Q: What does DFT (PBEsol) give for InAlN2 (I-42d, tetragonal)?
A: The cell volume is 203.2 Å³ and the number of formula units Z is 4.

Task: estimate the DFT-LDA result for Zr3Rh2IrIn3 (P-6, hexagonal).
Answer: cell volume V (9 atoms) 161.6 Å³ and volume per atom 17.96 Å³

Task: estimate the r2SCAN+rVV10 result for LiAgHgI4 (I-4, tetragonal).
Answer: volume of the conventional unit cell 502.0 Å³ and number of formula units Z 2

Task: estimate the SevenNet-l3i5 (machine-learned potential) result for GeSi3O8 (Cmmm).
Answer: cell volume V 201.4 Å³, number of formula units Z 2 and volume per atom 8.391 Å³

Task: estimate the r2SCAN meta-GGA result for AgRuO4 (I41/a, tetragonal).
Answer: cell volume V (24 atoms) 310.1 Å³

Q: What does r2SCAN meta-GGA give for sphalerite-type cadmium telluride?
A: The unit cell volume (8 atoms) is 280.1 Å³.

Task: estimate the r2SCAN+D3(BJ) result for ScOBr (scandium oxybromide) (Pmmn, orthorhombic).
Answer: cell volume 121.0 Å³ and number of atoms in the cell 6

Q: What does rev-vdW-DF2 give for InScAsI (P-6m2, hexagonal)?
A: The volume of the unit cell is 257.3 Å³ and the number of atoms in the cell is 8.

Task: estimate the r2SCAN+rVV10 result for Mn5Ta (P-62m).
Answer: cell volume V 91.61 Å³ and number of formula units Z 1

Task: estimate the r2SCAN+rVV10 result for Cd3TeSe2 (I-4m2, tetragonal).
Answer: unit-cell volume 364.3 Å³ and number of formula units Z 2

Task: estimate the r2SCAN meta-GGA result for Zr4V4SnGe3 (I4mm, tetragonal).
Answer: unit cell volume 421.0 Å³ and number of formula units Z 2

Q: What does r2SCAN+rVV10 give for Pb(SeO3)2 (P21/c, monoclinic)?
A: The volume of the conventional unit cell (18 atoms) is 281.3 Å³.

Q: What does r2SCAN meta-GGA give for CaCoC (P21/c)?
A: The unit cell volume is 171.7 Å³ and the number of atoms in the cell is 12.

Task: estimate the DFT (PBEsol) result for Pt4Pd (C2/m, monoclinic).
Answer: volume of the unit cell (Z = 2) 148.8 Å³ and volume per atom 14.88 Å³

Q: What does r2SCAN+D3(BJ) give for KNaYScTe4 (P2/m, monoclinic)?
A: The unit cell volume is 255.2 Å³ and the number of atoms in the cell is 8.

Q: What does DFT (PBEsol) give for LiZrRhPb (F-43m, cubic)?
A: The volume of the unit cell is 271.9 Å³ and the number of atoms in the cell is 16.